Simulation summary

## Pb6S3SeTe2 in P2/m
PET-OMat-S (machine-learned potential) results
volume of the unit cell: 364.1 Å³
number of atoms in the cell: 12
volume per atom: 30.34 Å³

## antiperovskite InLa3O
r²SCAN results
cell volume V (5 atoms): 131.4 Å³